| Formula | Space group | Method | max. atomic-sphere spin moment ms [μ_B] |
|---|---|---|---|
| RbPuO3 | #221 | r2SCAN+U | 2.81 |
| Heusler Fe2CrGa | #225 | DFT (r2SCAN) | 2.53 |